Calculated properties

Compound & Space group & Method & Result \\
\hline
Zn2PdSr2P3 & P63/mmc, hexagonal & r2SCAN & mean Bader charge on strontium atoms 1.43 e; mean Bader charge on palladium atoms -0.54 e; mean Bader charge on zinc atoms 0.63 e; mean Bader charge on phosphorus atoms -1.20 e \\
pyrochlore Ir2La2O7 & - & r2SCAN & mean Bader charge on lanthanum atoms 2.16 e; mean Bader charge on iridium atoms 1.77 e; mean Bader charge on oxygen atoms -1.12 e \\
GaIn2Ag & P4/mmm, tetragonal & r2SCAN & mean Bader charge on silver atoms -0.26 e; mean Bader charge on indium atoms 0.17 e; mean Bader charge on gallium atoms -0.07 e \\
Cr3La2Si4 & P21/c, monoclinic & r2SCAN & mean Bader charge on lanthanum atoms 1.46 e; mean Bader charge on chromium atoms 0.49 e; mean Bader charge on silicon atoms -1.10 e \\